{"compound": "tetragonal barium zirconium tin oxide Ba3Zr2SnO9", "space_group": "No. 123", "method": "DFT-PBEsol", "volume of the unit cell [Å³]": 216.5, "number of atoms in the cell": 15, "volume per atom [Å³]": 14.44}
{"compound": "monoclinic TaSbSe5", "space_group": "No. 6", "method": "DFT-PBEsol", "remark": "doubtful: it relaxed to a cell whose proportions differ from the given one's by over 8%", "unit cell volume [Å³]": 231.1, "number of atoms in the cell": 7}
{"compound": "trigonal V2Ru intermetallic", "space_group": "No. 164", "method": "WC", "cell volume (6 atoms) [Å³]": 78.50}
{"compound": "tetragonal Ti2Ag intermetallic", "space_group": "No. 139", "method": "revPBE", "unit cell volume (6 atoms) [Å³]": 106.6}
{"compound": "monoclinic CdHg4SeS2Te2", "space_group": "No. 8", "method": "DFT-HSE06", "volume of the unit cell [Å³]": 602.2, "number of formula units Z": 2}
{"compound": "monoclinic Ca2Fe2Ge2C", "space_group": "No. 12", "method": "DFT-PBEsol", "cell volume V (Z = 2) [Å³]": 227.2}
{"compound": "PdSnS4", "space_group": "P2/m", "method": "r²SCAN+D3(BJ)", "unit-cell volume (6 atoms) [Å³]": 123.1, "volume per atom [Å³]": 20.51}
{"compound": "orthorhombic Pd8Au7In3 intermetallic", "space_group": "No. 65", "method": "r²SCAN+rVV10", "volume of the conventional unit cell [Å³]": 592.2, "number of atoms in the cell": 36}
{"compound": "rhombohedral CoIr4 intermetallic", "space_group": "No. 166", "method": "DFT-r2SCAN", "unit cell volume (hexagonal axes, Z = 3) [Å³]": 204.9}
{"compound": "RbGeVCl6", "space_group": "P312", "method": "DFT-PBEsol", "unit cell volume (9 atoms) [Å³]": 263.1, "volume per atom [Å³]": 29.23}
{"compound": "trigonal Pb2Si4C5Ge", "space_group": "No. 156", "method": "rev-vdW-DF2", "unit cell volume (Z = 1) [Å³]": 174.5}
{"compound": "tetragonal silver cadmium aluminum telluride AgCd2AlTe4", "space_group": "No. 82", "method": "r²SCAN+rVV10", "unit-cell volume [Å³]": 517.6, "number of formula units Z": 2}
{"compound": "rhombohedral GeCr2SiTe6", "space_group": "No. 146", "method": "MACE-MPA-0+D3(BJ) (machine-learned potential)", "unit-cell volume (hexagonal axes) [Å³]": 804.3, "number of atoms in the cell": 30}
{"compound": "orthorhombic V3MoW intermetallic", "space_group": "No. 63", "method": "GAM", "volume of the unit cell (Z = 4) [Å³]": 286.9}
{"compound": "tetragonal InCuH2O2", "space_group": "No. 115", "method": "DFT-PBE", "cell volume (6 atoms) [Å³]": 67.91}
{"compound": "Pd3Tl2Bi", "space_group": "P6/mmm", "method": "r²SCAN+rVV10", "unit cell volume [Å³]": 129.6, "number of atoms in the cell": 6}
{"compound": "rock-salt tin selenide", "space_group": "No. 225", "method": "vdW-DF-cx", "unit cell volume [Å³]": 219.8, "number of atoms in the cell": 8}
{"compound": "rhombohedral Au5Ag intermetallic", "space_group": "No. 155", "method": "DFT-r2SCAN", "volume of the unit cell (hexagonal axes, Z = 3) [Å³]": 315.3, "volume per atom [Å³]": 17.52}
{"compound": "triclinic copper molybdenum oxide Cu3Mo2O9", "space_group": "No. 2", "method": "DFT-r2SCAN", "volume of the conventional unit cell [Å³]": 376.3, "number of formula units Z": 2}
{"compound": "orthorhombic In3AlN2Sb2", "space_group": "No. 35", "method": "PET-MAD-S 1.6 (machine-learned potential)", "unit-cell volume [Å³]": 352.0, "number of formula units Z": 2}
{"compound": "orthorhombic Pb2SnSSe2", "space_group": "No. 44", "method": "DFT-PBEsol", "unit cell volume (12 atoms) [Å³]": 321.1}
{"compound": "trigonal In2AsSb", "space_group": "No. 156", "method": "DFT-PBEsol", "cell volume V [Å³]": 376.4, "number of formula units Z": 3}
{"compound": "Sr2CuO2Br2", "space_group": "I4/mmm", "method": "PBE+D4", "volume of the unit cell [Å³]": 276.0, "number of atoms in the cell": 14}
{"compound": "orthorhombic titanium molybdenum rhenium sulfide TiMo2ReS8", "space_group": "No. 25", "method": "GFN1-xTB (tight binding)", "remark": "doubtful: it relaxed to a cell whose proportions differ from the given one's by over 8%", "cell volume V (Z = 1) [Å³]": 208.2}